the Al₂TbGe₂(11-20) surface (P-3m1) (thickness t = 4.2 Å) was studied in DFT-PBEsol, where its DOS within ~0.2 eV of E_F equals 1.786 states/eV per atom, its spin polarization near the Fermi level equals -77.02 % and its maximum local spin moment equals 5.751 Bohr magnetons.
Within r2SCAN+U, MnFeF5·2H2O (Imma) is found to have an asymptotic Curie temperature of -365 K. Experiment gives MnFeF5·2H2O (Imma) a Curie-Weiss temperature of -267 K (powder, magnetic susceptibility).
Within r2SCAN+rVV10, Al (110) (Fm-3m) deposited on Cu₂ZnSiTe₄ (110) (I-42m), coincidence cell 3 (remark: this method failed a lab check: work of separation) is found to have a separation work of 0.875 J/m2.
Within r2SCAN and r2SCAN+rVV10, YGaS3 (Ama2) is found to have a clamped-ion dielectric permittivity ε(∞) of 5.02, an ionic dielectric constant of 4.28, a refractive index (RI) of 2.24, a Δn of 0.299, a sub-gap reflectivity R of 0.147 and an electronic polarisability of 17.3 Å³ per formula unit.
Within r2SCAN+rVV10, C₁₃H₁₃N₃OS (P2₁) is found to have a cell volume per atom of 9 Å3/atom.
Within r2SCAN+rVV10, Au₂K₃RbAs₂ (Pm) is found to have a hole effective mass m_h* at 5° to the [101] axis of 1.7 m₀, a m_h* (∥ b) of 2.9 m₀ and a hole effective mass m_h* at 3° to the [10−1] axis of 6.0 m₀.
alpha-Sm (R-3m) was studied in RPBE (remark: 4f moments left out), where its total magnetic moment per atom equals 0.0 μB per atom.
BeSiS₃ (C222₁) (temperature: 300) was studied in Boltzmann equation in r2SCAN+rVV10, where its direction-averaged lattice thermal conductivity κ_L at 300 K from dispersion-corrected r2SCAN equals 24.2 W/(m K), its r2SCAN BTE phonon thermal conductivity κ_ph in the direction of poorest heat conduction at 300 K equals 17.29 W/(m K), its κ_L,max/κ_L,min at 300 K (r2SCAN, BTE) equals 1.62, its r2SCAN BTE mode-averaged phonon linewidth normalized by frequency at 300 K equals 0.45 % and its fraction of the phonon thermal conductivity carried by interband tunneling at 300 K (r2SCAN BTE) equals 0.68 %.
HfCuTlS₃ (Pnma) was studied in DFT-r2SCAN, where its BTE-calculated LTC along the a axis at 300 K using r2SCAN equals 0.91 W/(m K), its lattice thermal conductivity along the b axis at 300 K (BTE, r2SCAN) equals 1.78 W/(m K), its c-axis κ_lat at 300 K from first-principles Boltzmann transport (r²SCAN) equals 0.69 W/(m K), its MFP below which phonons contribute 50% of κ_lat at 300 K (r²SCAN, BTE) equals 18.8 nm, its average lattice thermal conductivity κ_L at 300 K without isotope scattering (Boltzmann transport equation, r2SCAN) equals 1.13 W/(m K) and its r2SCAN BTE 4ph share of heat-carrying phonon scattering at T = 300 K equals 16.0 %.
L12 CoNi₃ was studied in PET-OMat-S (machine-learned potential) (remark: without LO-TO splitting), where its ω_max(Γ) equals 275 cm⁻¹.
Ge₂SbSe₃ (P2₁/m) was studied in r2SCAN+rVV10, where its reflectivity (450 nm) equals 42 %, its reflectivity (550 nm) equals 42 %, its reflectivity (633 nm) equals 39 % and its reflectivity (650 nm) equals 39 %.
BaSr2O3 (P-3m1) (at 300 K) was studied in DFT-r2SCAN, where its frequency at 50% cumulative lattice thermal conductivity equals 61 cm⁻¹ and its frequency at 90% cumulative lattice thermal conductivity equals 207 cm⁻¹.